formula  space group  functional  result
triclinic Li6CuB4O10  P1, no. 1  HSE06  largest absolute integrated magnetization in any Cu atomic sphere 0.75 μB
Li4MnSi2O7  Cc  HSE06  largest absolute integrated magnetization in any Mn atomic sphere 4.05 μB
monoclinic C14H10Br2CuN4  P2_1/c, no. 14  HSE06  largest absolute integrated magnetization in any Cu atomic sphere 0.64 μB
monoclinic Cs2UI4F2  C2/m, no. 12  HSE06  largest absolute integrated magnetization in any U atomic sphere 1.57 μB
monoclinic MnIn(BF4)F2  C2, no. 5  HSE06  largest absolute integrated magnetization in any Mn atomic sphere 4.07 μB
triclinic Li3Fe2HP4O14  P-1, no. 2  HSE06  largest absolute integrated magnetization in any Fe atomic sphere 3.42 μB
V4O3F9  P1  HSE06  largest absolute integrated magnetization in any V atomic sphere 1.43 μB; largest absolute integrated magnetization in any O atomic sphere 0.17 μB
monoclinic Pa2Br8Cl  C2/m, no. 12  HSE06  largest absolute integrated magnetization in any Pa atomic sphere 0.49 μB
tetragonal strontium yttrium copper oxide Sr2YCu3O6  P4/mmm, no. 123  HSE06  largest absolute integrated magnetization in any Cu atomic sphere 0.68 μB
monoclinic KAc2IrO6(O2)  P2/m, no. 10  HSE06  largest absolute integrated magnetization in any Ir atomic sphere 0.75 μB; largest absolute integrated magnetization in any O atomic sphere 0.28 μB
triclinic sodium silver strontium fluoride Na2AgSrF8  P-1, no. 2  HSE06  largest absolute integrated magnetization in any Ag atomic sphere 0.36 μB; largest absolute integrated magnetization in any F atomic sphere 0.24 μB
monoclinic CuWO3F2  P2_1/m, no. 11  HSE06  largest absolute integrated magnetization in any Cu atomic sphere 0.80 μB
monoclinic francium neptunium oxide Fr2Np2O7  C2/m, no. 12  HSE06  largest absolute integrated magnetization in any Np atomic sphere 0.85 μB
NaMo2O2Cl6  C2/m  HSE06  largest absolute integrated magnetization in any Mo atomic sphere 0.77 μB; largest absolute integrated magnetization in any O atomic sphere 0.13 μB
Sr6Rh5O15  R32  HSE06  largest absolute integrated magnetization in any Rh atomic sphere 0.55 μB
monoclinic sodium chromium chloride NaCr2Cl6  C2/m, no. 12  HSE06  largest absolute integrated magnetization in any Cr atomic sphere 3.16 μB